DFT results

r2SCAN+SOC gives Pt$_{2}$AgAuGa$_{4}$ (No. 6) a cell volume (Z = 1) of 133.4 Å³ and a volume per atom of 16.68 Å³. r²SCAN predicts that BaAu2Bi2 (P21/m) has a unit-cell volume (Z = 2) of 289.3 Å³. MACE-MPA-0 (machine-learned potential) predicts that BaZnBiH (No. 156) has a conventional cell volume (Z = 1) of 100.7 Å³. GGA-PBEsol predicts that Cs2GeCl6 (Fm-3m) has a volume of the unit cell of 1063 Å³ and a number of formula units Z of 4. HSE gives Tl$_{2}$Ca$_{2}$Pb$_{2}$Mg$_{3}$Ge$_{4}$S$_{16}$ (No. 122) a unit-cell volume of 2796 Å³ and a number of formula units Z of 4. PET-OMat-S (machine-learned potential) gives Ta$_{3}$TiC$_{2}$Si$_{2}$ (No. 156) a cell volume of 108.7 Å³ and a number of atoms in the cell of 8. r2SCAN+U predicts that Bi$_{4}$NiCoO$_{8}$ (No. 32) has a cell volume of 448.3 Å³ and a number of atoms in the cell of 28. r2SCAN+D4 gives LuCuSeS (No. 11) a unit cell volume of 332.3 Å³, a number of atoms in the cell of 16 and a volume per atom of 20.77 Å³. PET-OMAD-S (machine-learned potential) gives cubic CsSnCl3 (Pm-3m) a unit cell volume of 167.1 Å³ and a number of formula units Z of 1. PET-OMat-S (machine-learned potential) gives Zr4V5 (I4/mmm) a unit cell volume of 318.4 Å³ and a number of formula units Z of 2. r²SCAN gives MgGa$_{2}$Se$_{4}$ (No. 111) a unit cell volume (7 atoms) of 177.5 Å³ and a volume per atom of 25.35 Å³. r²SCAN predicts that Ca6Si2O (Fm-3m) has a unit cell volume of 868.0 Å³ and a number of formula units Z of 4. MACE-MPA-0 (machine-learned potential) predicts that Hf$_{4}$NbCN$_{4}$ (No. 160) has a cell volume (hexagonal axes, 30 atoms) of 349.8 Å³. PET-MAD-S 1.6+D3(BJ) (machine-learned potential) gives wurtzite ZnSe (P63mc) a unit cell volume of 89.55 Å³ and a number of atoms in the cell of 4. r²SCAN gives MnFe (No. 59) a unit cell volume of 50.28 Å³ and a number of atoms in the cell of 4. r²SCAN gives YFe$_{4}$B$_{8}$ (No. 69) a conventional cell volume (Z = 4) of 480.5 Å³.